Calculations on electron transport in BaYAgTe3 in Cmcm with HSE06 + SOC yield a Seebeck coefficient at 900 K (doping 1e+18 per cm³) of -573 μV/K, a Seebeck coefficient at 900 K (doping 1e+19 per cm³) of -381 μV/K, a Seebeck coefficient at 900 K (doping 1e+20 per cm³) of -194 μV/K and a Seebeck coefficient at 900 K (doping 1e+21 per cm³) of -61 μV/K.

Calculations on CsRbY2Se4 in P-6m2 with r2SCAN yield a lowest optical phonon at the zone centre (negative if imaginary) of 36.26 cm⁻¹, a mean lattice thermal conductivity at 300 K of 2.651 W/(m K), a lattice thermal conductivity across the c axis at 300 K of 3.337 W/(m K), a lattice thermal conductivity along the c axis at 300 K of 1.279 W/(m K) and a mean lattice thermal conductivity at 300 K with a single isotope of each element of 2.676 W/(m K).

Calculations on a (10-14)-oriented NaTmS2 surface in R-3m (outermost layer S, subsurface NaTm, from the bulk band edges) with r2SCAN (remark: 4f levels left out) yield a surface ionization energy of 5.50 eV.

Calculations on Fdd2 Ba3P4(100) on P3121 Te(10-10) with r2SCAN+rVV10 yield a shortest distance across of 2.47 Å.